compound  space group  theory  unit cell volume (hexagonal axes) [Å³]  number of formula units Z  volume per atom [Å³]
Si3N4  R-3  r²SCAN  1300  18  10.32